Computed values

non-crystalline La0.2Al0.2O0.6, germanium substituting for aluminum (Ge_Al), site-averaged by HSE06 (remark: this method failed its lab check; a learned potential made the glass) => effective electron–electron correlation energy U (charge state 0) -1.65 eV
amorphous HfAl2O5, O vacancy, mean over sites by HSE06 (remark: this method failed its lab check; a learned potential made the glass; only 6 of 12 sites gave a value) => effective electron–electron correlation energy U (charge state -1) 0.25 eV
non-crystalline Zr0.3333O0.6667, chlorine interstitial defect (Cl_i), site-averaged by HSE06 (remark: this method failed its lab check; a learned potential made the glass) => effective electron–electron correlation energy U (charge state 0) -0.82 eV
non-crystalline Y0.4O0.6, fluorine substituting for oxygen (F_O), site-averaged by HSE06 (remark: this method failed its lab check; a learned potential made the glass; only 1 of 6 sites gave a value) => effective electron–electron correlation energy U (charge state 0) -0.01 eV
amorphous HfSiO4, Fe on Si's site, mean over sites by HSE06 (remark: this method failed its lab check; a learned potential made the glass) => effective electron–electron correlation energy U (charge state -1) 2.64 eV, effective electron–electron correlation energy U (charge state -2) 1.60 eV
non-crystalline Si0.3636N0.1818O0.4545, arsenic substituting for silicon (As_Si), site-averaged by HSE06 (remark: this method failed its lab check in oxides; a learned potential made the glass; HSE06 spreads holes too much in silica) => effective electron–electron correlation energy U (charge state 0) -0.68 eV
amorphous La2Si2O7, H on O's site, mean over sites by HSE06 (remark: this method failed its lab check; a learned potential made the glass) => effective electron–electron correlation energy U (charge state 0) -1.29 eV